Computed values

HSE06 predicts that hexagonal BiPO4 (P3121) has an optical permittivity ε_opt of 3.29, a refractive index of 1.81, an optical birefringence of 0.088, a sub-gap reflectivity R of 0.084 and an electronic polarizability αe of 9.48 Å³ per formula unit.
HSE06 predicts that S on F's site in CaMg(AsO4)F (C2/c) (remark: further charges may be stable) has a (3+/+) charge transition level above the VBM of 2.52 eV, a (3+/+) charge transition level below the CBM of 3.80 eV, a (+/0) charge transition level above the VBM of 3.27 eV, a (+/0) charge transition level below the CBM of 3.04 eV, a (0/−) charge transition level above the VBM of 3.59 eV and a (0/−) charge transition level below the CBM of 2.73 eV.